{"compound": "orthorhombic RuTe2", "method": "WC", "cell volume V [Å³]": 134.8, "number of atoms in the cell": 6}
{"compound": "intermetallic CeNi2Al3", "space_group": "P6/mmm, no. 191", "method": "revPBE", "cell volume V [Å³]": 99.78, "number of formula units Z": 1, "volume per atom [Å³]": 16.63}
{"compound": "GeSiO4", "space_group": "Cmmm, no. 65", "method": "PET-OMAD-S (machine-learned potential)", "unit-cell volume [Å³]": 103.4, "number of formula units Z": 2, "volume per atom [Å³]": 8.616}
{"compound": "tetragonal U3Si", "method": "PET-OMat-S (machine-learned potential)", "volume of the conventional unit cell [Å³]": 305.5, "number of atoms in the cell": 16}
{"compound": "In4Ga4SSe7", "space_group": "Pm, no. 6", "method": "PBE+D3(BJ)", "conventional cell volume [Å³]": 424.4, "number of formula units Z": 1, "volume per atom [Å³]": 26.52}
{"compound": "intermetallic MoRu3", "space_group": "I4/mmm, no. 139", "method": "optB86b-vdW", "unit cell volume (8 atoms) [Å³]": 112.6}
{"compound": "Bi3SbIn4O12", "space_group": "Pm, no. 6", "method": "DFT-PBEsol", "conventional cell volume (Z = 1) [Å³]": 271.3, "volume per atom [Å³]": 13.57}
{"compound": "Sn2SSeTe2", "space_group": "P3m1, no. 156", "method": "HSE06+D3(BJ)", "cell volume V [Å³]": 156.4, "number of formula units Z": 1, "volume per atom [Å³]": 26.06}